Simulation summary

## Ba2AuO2I in R-3m
HSE06 results
unit-cell volume (hexagonal axes, Z = 3): 518.8 Å³